## Na₂Cu₂ZrS₄ [C2/m]
SevenNet-0 (machine-learned potential) results
lowest zone-center optical phonon frequency (negative if imaginary): 66.43 1/cm

## zinc hexafluorostannate [R3̄], +3% biaxial strain in the (0001) plane, other dimensions held
DFT (PBEsol) results
lowest zone-center optical phonon frequency (negative if imaginary): 80.68 1/cm
average high-frequency dielectric constant: 2.334
directionally averaged long-wavelength refractive index: 1.528
n_e − n_o: 0.009

## 1T-TiS2 [P-3m1], +2% uniaxial strain along [11-20]
DFT-LDA results
lowest zone-center optical phonon frequency (negative if imaginary): 184.7 1/cm

## RuCuZnSn [F4̄3m]
DFT (r2SCAN) results
remark: doubtful: differences from other cells or methods may come from unequal k-meshes, smearings or other settings
lowest zone-center optical phonon frequency (negative if imaginary): 118.2 1/cm

## YScCO [P63mc]
DFT (PBEsol) results
lowest zone-center optical phonon frequency (negative if imaginary): 77.13 1/cm
strong-absorption edge at α = 10 × 10⁴ cm⁻¹: 1.655 eV
optical reflectivity at a wavelength of 589 nm: 33.45 %
optical constant n at 589 nm: 3.487
extinction coefficient at 589 nm: 0.909
optical constant n at 193 nm: 2.167

## orthorhombic zinc monoarsenide, at 16 GPa
DFT (PBEsol) results
lowest zone-center optical phonon frequency (negative if imaginary): 35.69 1/cm

## HfV2N [P4/nmm], on the lattice of TiV2N
SevenNet-l3i5 (machine-learned potential) results
lowest zone-center optical phonon frequency (negative if imaginary): 90.50 1/cm

## 2H graphite (carbon), started as P63/mmc
rev-vdW-DF2 results
lowest zone-center optical phonon frequency (negative if imaginary): 46.45 1/cm